When ZnAl2SiN4 (Pmn2_1, no. 31) (temperature: 300) is calculated with DFT (r2SCAN), the lattice thermal conductivity along [001] at 300 K obtained by solving the BTE with r2SCAN force constants is 77.17 W/(m·K).
We ran DFT (r2SCAN) on chalcopyrite CdGeAs2 (temperature: 300, grain: 50) and found that its lattice thermal conductivity along [001] at 300 K obtained by solving the BTE with r2SCAN force constants is 7.42 W/(m·K) and its fraction of bulk lattice thermal conductivity retained at a grain size of 50 nm at 300 K (r2SCAN) is 31 %. In the lab, CdGeAs2 (I-42d) shows a thermal conductivity of 4.2 W/(m K) (chalcopyrite, single crystal).
We ran DFT (r2SCAN) on NaGaO2 (Pna21) (temperature: 300) and found that its lattice thermal conductivity along [001] at 300 K obtained by solving the BTE with r2SCAN force constants is 9.51 W/(m·K).
We ran DFT (r2SCAN) on delafossite LuAgO2 (R-3m) (temperature: 300) and found that its lattice thermal conductivity along [001] at 300 K obtained by solving the BTE with r2SCAN force constants is 13.56 W/(m·K).
When NaAgGa2O4 (Pc, no. 7) (temperature: 300) is calculated with DFT (r2SCAN), the lattice thermal conductivity along [001] at 300 K obtained by solving the BTE with r2SCAN force constants is 3.24 W/(m·K).
When ZnAs2Cl2 (R-3m, no. 166) (temperature: 300) is calculated with r²SCAN+D4, the lattice thermal conductivity along [001] at 300 K obtained by solving the BTE with r2SCAN force constants is 0.37 W/(m·K).